DFT results

MgCdTe2 (Pm); r2SCAN+rVV10 shifted to the HSE06 gap; long-wavelength refractive index 2.47; optical dielectric constant 6.12; index of refraction at 589 nm 2.76; long-wavelength Δn 0.043; refractive-index anisotropy at 589 nm 0.108; energy at which direct absorption first reaches 1 per micrometre 2.21 eV
Tl2Tm2PaSe6 (C2/m); r2SCAN+rVV10 shifted to the HSE06 gap; long-wavelength refractive index 2.43; optical dielectric constant 5.89; index of refraction at 589 nm 2.60; long-wavelength Δn 0.037; refractive-index anisotropy at 589 nm 0.110; energy at which direct absorption first reaches 1 per micrometre 2.23 eV
Ti₆Bi₇LaO₂₄ (P1, no. 1); r2SCAN shifted to the HSE06 gap+SOC; long-wavelength refractive index 2.38; optical dielectric constant 5.66; index of refraction at 589 nm 2.47; long-wavelength Δn 0.059; refractive-index anisotropy at 589 nm 0.071; νd 21
ordered Li₂Zr₀.₅Ti₀.₅O₃ (C2, no. 5); r2SCAN shifted to the HSE06 gap; long-wavelength refractive index 1.97; optical dielectric constant 3.89; index of refraction at 589 nm 2.01; long-wavelength Δn 0.094; refractive-index anisotropy at 589 nm 0.103; νd 33
CsPOS₂ (Immm, no. 71); r2SCAN+rVV10 shifted to the HSE06 gap; long-wavelength refractive index 1.80; optical dielectric constant 3.24; index of refraction at 589 nm 1.84; long-wavelength Δn 0.282; refractive-index anisotropy at 589 nm 0.324; νd 27
Li2BeI4 (I-42m); r2SCAN+rVV10 shifted to the HSE06 gap; long-wavelength refractive index 1.87; optical dielectric constant 3.51; index of refraction at 589 nm 1.92; long-wavelength Δn 0.015; refractive-index anisotropy at 589 nm 0.015; νd 28
FrBe₂BO₃F₂ (R32, no. 155); r2SCAN shifted to the HSE06 gap; long-wavelength refractive index 1.53; optical dielectric constant 2.33; index of refraction at 589 nm 1.54; long-wavelength Δn 0.039; refractive-index anisotropy at 589 nm 0.040; νd 88
AgTi₄P₆O₂₄ (P1̄, no. 2); r2SCAN shifted to the HSE06 gap; long-wavelength refractive index 2.04; optical dielectric constant 4.16; index of refraction at 589 nm 1.71; long-wavelength Δn 0.232; refractive-index anisotropy at 589 nm 0.228; energy at which direct absorption first reaches 1 per micrometre 1.37 eV
Tb₂K₃SbTe₆ (C2/m, no. 12); r2SCAN+rVV10 shifted to the HSE06 gap; long-wavelength refractive index 2.79; optical dielectric constant 7.77; index of refraction at 589 nm 3.31; long-wavelength Δn 0.283; refractive-index anisotropy at 589 nm 0.590; energy at which direct absorption first reaches 1 per micrometre 2.56 eV
C18H38N4O8 (P-1); r2SCAN+rVV10 shifted to the HSE06 gap; long-wavelength refractive index 1.59; optical dielectric constant 2.52; index of refraction at 589 nm 1.60; long-wavelength Δn 0.108; refractive-index anisotropy at 589 nm 0.115; νd 65
PuTlRbSe₃ (P2₁/m, no. 11); r2SCAN+rVV10 shifted to the HSE06 gap; long-wavelength refractive index 2.97; optical dielectric constant 8.84; index of refraction at 589 nm 2.41; long-wavelength Δn 0.650; refractive-index anisotropy at 589 nm 0.156; energy at which direct absorption first reaches 1 per micrometre 0.92 eV
MnZnO₃ (Pnma, no. 62); r2SCAN+U shifted to the HSE06 gap; long-wavelength refractive index 2.67; optical dielectric constant 7.12; index of refraction at 589 nm 2.97; long-wavelength Δn 0.064; refractive-index anisotropy at 589 nm 0.125; energy at which direct absorption first reaches 1 per micrometre 2.48 eV